DFT results

Q: What does r²SCAN0 give for Sn3As4 (P-43m)?
A: The calculated bandgap is 1.77 eV.

Q: What does DFT (PBEsol) give for Si4GeSn3 (Pmm2) (under 0.5 GPa pressure)?
A: The calculated bandgap is 0.00 eV.